Computed values

Task: estimate the r2SCAN+rVV10 result for HfPbS6U (space group P-31c, #163).
Answer: unit cell volume (18 atoms) 457.9 Å³